{"formula": "CaLaAuSSe2", "sg": "Cmcm", "xc": "WC", "unit cell volume [Å³]": 573.5, "number of formula units Z": 4}
{"formula": "Li1 Na1 O1", "sg": "P4/nmm", "xc": "PBEsol", "unit cell volume (6 atoms) [Å³]": 74.00}
{"formula": "CuO", "sg": "P42/mmc", "xc": "PBEsol", "unit cell volume (Z = 2) [Å³]": 42.93}
{"formula": "Ru1 W1", "sg": "Pmma", "xc": "r2SCAN+D3(BJ)", "unit cell volume [Å³]": 58.25, "number of formula units Z": 2}
{"formula": "Li2IBr·2H2O", "sg": "Pmm2", "xc": "r2SCAN+rVV10", "unit cell volume (10 atoms) [Å³]": 138.5}
{"formula": "V1 W3", "sg": "Immm", "xc": "r²SCAN", "unit cell volume [Å³]": 122.2, "number of formula units Z": 2, "volume per atom [Å³]": 15.27}
{"formula": "Se3 Sn1 Te1 W1", "sg": "P3m1", "xc": "r2SCAN+rVV10", "unit cell volume [Å³]": 289.8, "number of atoms in the cell": 12}
{"formula": "RbNaMg2As2", "sg": "P4mm", "xc": "PBEsol", "unit cell volume (6 atoms) [Å³]": 158.0, "volume per atom [Å³]": 26.33}
{"formula": "WTa2Al8", "sg": "C2/m", "xc": "PET-MAD-S 1.6 (machine-learned potential)", "unit cell volume (Z = 2) [Å³]": 339.3, "volume per atom [Å³]": 15.42}
{"formula": "As2 P12 Se6", "sg": "P1", "xc": "r2SCAN+D4", "unit cell volume (20 atoms) [Å³]": 512.8, "volume per atom [Å³]": 25.64}
{"formula": "LaCoSi", "sg": "P4/nmm", "xc": "r²SCAN", "unit cell volume [Å³]": 121.4, "number of atoms in the cell": 6}
{"formula": "C20H20S2", "sg": "P-1", "xc": "HSE06+D3(BJ)", "unit cell volume [Å³]": 399.3, "number of formula units Z": 1}
{"formula": "LiI", "sg": "Fm-3m", "xc": "PET-OMAD-S (machine-learned potential)", "unit cell volume [Å³]": 205.2, "number of atoms in the cell": 8, "volume per atom [Å³]": 25.65}
{"formula": "hcp Co", "sg": "P63/mmc", "xc": "PBEsol", "unit cell volume (2 atoms) [Å³]": 20.64}
{"formula": "Cr1 La2 O6", "sg": "C2/c", "xc": "r2SCAN+rVV10", "unit cell volume [Å³]": 506.2, "number of atoms in the cell": 36}
{"formula": "Mo2 S1 Se3", "sg": "P3m1", "xc": "optB88-vdW", "unit cell volume [Å³]": 122.1, "number of formula units Z": 1, "volume per atom [Å³]": 20.35}